Crystal & Space group & Case & Theory & Computed VBM–CBM gap [eV] & experiment \\
\hline
CsCl-type tin monotelluride & - & under 4 GPa pressure & WC & 0.00 & SnTe (Fm-3m) at ambient pressure: band gap 0.18 eV \\
CaPbN2 & I-42d & - & SCAN & 0.73 & - \\
TaW5 & Cmmm & uniaxially strained by -3.6% along [001] & AM05 & 0.00 & - \\
Sr3IrO6 & P2_1/c & - & HSE06 hybrid DFT & 1.96 & - \\
beta-cesium monoantimonide & P2_1/c & - & HSE06 hybrid DFT & 1.06 & CsSb (P212121): band gap 0.8 eV \\
CoIn2Ni9 & P4/mmm & - & DFT (PBEsol) & 0.00 & - \\
Ti3Pt & Cmcm & cell parameters taken from Hf3Pt & DFT (PBEsol) & 0.00 & unstrained Ti3Pt (A15, Pm-3n): band gap 0 eV (a metal, no gap) \\
1T-HfS2 & P-3m1 & at 8 GPa & MN12-SX & 1.19 & HfS2 (P-3m1) at ambient pressure: band gap 1.96 eV \\
Sr3Ag2O5 & Immm & - & HSE06 hybrid DFT & 0.00 & - \\
Cu5SnGe & P4/mmm & - & r2SCAN meta-GGA & 0.00 & - \\
NaIBr3(001) surface & P-1 & 16.1 Å thick & HSE06 hybrid DFT & 2.67 & - \\
Al7P4Sb3 & R3 & under biaxial strain of -3% in the (11-20) plane, other dimensions fixed & TPSSh & 1.51 & - \\
LiAc2BiS5 & Cmc2_1 & - & r2SCAN meta-GGA & 1.79 & - \\
Rb2AgI3 & Pnma & - & HSE06 hybrid DFT & 3.74 & - \\
HfNiPb & F-43m & - & HSE06 hybrid DFT & 0.29 & - \\
CaZrP(001) surface & P4/nmm & 7.7 Å thick & mBEEF & 0.00 & - \\
Sn0.75Pt0.25O2 & P4_2/mnm & randomly substituted solid solution & HSE06 hybrid DFT & 2.71 & - \\
Na2CeAs2 & P-3m1 & - & HSE06 hybrid DFT & 1.16 & - \\
calcium dioxide & I4/mmm & - & r2SCAN0 & 6.01 & - \\
TlBeCrS3 & Cmcm & - & r2SCAN meta-GGA & 1.13 & - \\
Mg5Ag6Al & Immm & - & HISS & 0.00 & - \\
Cs2LiRuH6 & P-3m1 & - & HSE06 hybrid DFT & 2.40 & - \\
magnesium cobalt diphosphate & C2 & - & HSE06 hybrid DFT & 5.02 & - \\
BaZnSi3O8 & P-1 & - & HSE06 hybrid DFT & 6.03 & - \\
tantalum(V) oxide & C2 & - & HSE06 hybrid DFT & 3.81 & Ta2O5 (phase not stated): band gap 4.2 eV (300 K) \\
CuAgHgGeS3Te & P1 & - & HSE06 hybrid DFT & 0.86 & - \\
ZrCu2Ga & Fm-3m & - & SCAN+rVV10 & 0.00 & - \\
Al5P3Bi2 & R3m & - & DFT-LDA & 0.00 & - \\
NbIrCo2 & P4/mmm & +1.6% biaxial strain in the (110) plane, other dimensions held & HSE06 hybrid DFT & 0.00 & - \\
AgInTe1.25S0.75 & I-42d & random alloy & HSE06 hybrid DFT & 0.97 & - \\
AgGa4Al3(010) surface & C2/m & 4.3 Å thick & HSE06 hybrid DFT & 0.00 & - \\
Ba2VO4 & Pnma & - & HSE06 hybrid DFT & 2.51 & - \\